DFT results

BaHSCl in P63mc by HSE06+BSE => electron–hole binding energy of the lowest direct excitonic state 1.188 eV, n_BSE(589 nm) 2.006
BaCu2GeSe4 in P3121 by DFT-HSE06 (remark: doubtful: it includes the strain energy of another functional's geometry) => enthalpy of formation -0.89 eV per atom
Sc8InS4 in I4/m by DFT-r2SCAN => intermediate-to-maximum principal plasma frequency ratio 0.62, total solar absorptance of a smooth, flat surface 49 %, visible light transmittance of a film 10 nm thick 36 %, −Re(ε)/Im(ε) at a wavelength of 633 nm 0.00, reflectance R at λ = 633 nm 45 %, reflectivity difference ΔR between polarisations at λ = 633 nm 1 points
diamond (carbon), Al_{C}–H_{i} center by DFT-r2SCAN => binding energy of the complex (positive if bound) for Al_{C}′ + H_{i}^{•} ⇌ (Al_{C}-H_{i})^{×} 2.45 eV, binding energy of the complex (positive if bound) for Al_{C}′ + H_{i}^{×} ⇌ (Al_{C}-H_{i})′ -0.28 eV, binding energy of the complex (positive if bound) for Al_{C}′ + H_{i}′ ⇌ (Al_{C}-H_{i})′′ -1.23 eV